Simulation summary

orthorhombic MnScTiS4 (space group #74) / r2SCAN / mean discharge potential against lithium with a lower cut-off of 0.05 V: 0.81 V / Li storage capacity down to 0.05 V: 777 mAh/g / relative volume change upon reaction with lithium down to 0.05 V: 66 %